When Ta4AlGe in I422 is calculated with r²SCAN, the conventional cell volume is 202.1 Å³ and the number of atoms in the cell is 12.

When BaPbHgF6 (barium lead mercury fluoride) in No. 156 is calculated with r²SCAN, the conventional cell volume (Z = 1) is 153.9 Å³ and the volume per atom is 17.10 Å³.

We ran GGA-PBE on In4AlSb2As3 in No. 160 and found that its conventional cell volume (hexagonal axes) is 931.4 Å³ and its number of formula units Z is 3.

We ran GGA-PBEsol on the Pd-Au-In compound PdAuIn2 in No. 164 and found that its conventional cell volume is 83.22 Å³, its number of formula units Z is 1 and its volume per atom is 20.80 Å³.

We ran GGA-PBE on HfZr2TiO8 (hafnium zirconium titanium oxide) in No. 111 and found that its conventional cell volume is 132.4 Å³, its number of formula units Z is 1 and its volume per atom is 11.03 Å³.

When indium(III) telluride (In2Te3) in No. 109 is calculated with r²SCAN, the conventional cell volume is 847.1 Å³ and the number of atoms in the cell is 20.

We ran r²SCAN on TcRhSi2 (technetium rhodium silicide) in No. 225 and found that its conventional cell volume (Z = 4) is 202.4 Å³ and its volume per atom is 12.65 Å³.

We ran OFR2 on Pb4AsSbBr2 in No. 10 and found that its conventional cell volume is 250.0 Å³, its number of formula units Z is 1 and its volume per atom is 31.25 Å³.

When Cs2KIrO6 (cesium potassium iridium oxide) in No. 225 is calculated with SOGGA11-X, the conventional cell volume is 727.4 Å³ and the number of formula units Z is 4.

We ran TM on the Nb-Rh-Pt compound NbRh2Pt in No. 123 and found that its conventional cell volume (4 atoms) is 58.92 Å³.

We ran r2SCAN+D4 on PaGeTe in No. 129 and found that its conventional cell volume is 151.6 Å³ and its number of atoms in the cell is 6.

When Cd3HgSeTe3 in No. 156 is calculated with PET-OMat-S (machine-learned potential), the conventional cell volume is 278.7 Å³ and the number of atoms in the cell is 8.

We ran GGA-PBEsol on the Cu-Ag compound CuAg in No. 187 and found that its conventional cell volume is 28.45 Å³ and its number of formula units Z is 1.

When TiVMnRu in P4mm is calculated with GGA-PBEsol, the conventional cell volume (Z = 1) is 51.26 Å³ and the volume per atom is 12.81 Å³.

When In5NP4 in No. 160 is calculated with HISS, the conventional cell volume (hexagonal axes, 30 atoms) is 691.3 Å³.

When the Ti-Fe compound Ti4Fe in No. 139 is calculated with r²SCAN, the conventional cell volume (Z = 2) is 154.2 Å³.